crystal; symmetry; method; calculated E_onset − Eg [eV]; photon energy hν at the 10 per micron onset of direct absorption [eV]; direct optical absorption coefficient α at λ = 589 nm [per μm]; ideal solar cell efficiency for a 0.5 μm thick absorber with direct absorption only [%]
CuCs2H5; I4mm; r²SCAN shifted to the HSE06 gap; 0.03; 4.23; 0.00; 13.0